Computed values

| Crystal | Space group | Theory | Result |
|---|---|---|---|
| KTaO3 | Pm-3m | AM05 | cell volume (Z = 1) 63.24 Å³ |
| tetragonal intermetallic FeAl3 | P42/mnm, tetragonal | r2SCAN+rVV10 | unit-cell volume (Z = 4) 242.8 Å³ |
| cubic BaF2 | Fm-3m | RPBE | conventional cell volume 257.0 Å³; number of atoms in the cell 12 |
| rhombohedral intermetallic BaPtAl2 | R-3m, rhombohedral | r2SCAN meta-GGA | unit cell volume (hexagonal axes) 298.9 Å³; number of atoms in the cell 12 |